ordered Zn<sub>0.5</sub>Cd<sub>0.5</sub>AlBr<sub>4</sub> (P1, triclinic) (at the lattice parameters of ZnCdAl<sub>2</sub>Cl<sub>8</sub>) was studied in HSE06+D3(BJ) (remark: without LO-TO splitting), where its highest zone-center phonon equals 464 cm⁻¹.
Within r2SCAN, Y<sub>12</sub>Co<sub>6</sub>Pb (Im-3, cubic) is found to have a sizes of spin moments (with spin-orbit coupling, Co) of 0.96 μB and a net spin moment (with spin-orbit coupling) of 0.52 μB per formula unit.
LaVOTe<sub>2</sub> (C2/m, monoclinic) was studied in r2SCAN, where its formation energy equals -1.9 eV per atom.
Within r2SCAN+rVV10, the ordered Hg<sub>0.25</sub>Cd<sub>0.75</sub>S(210) surface (P-43m, cubic) is found to have a surface energy of 0.6 J/m².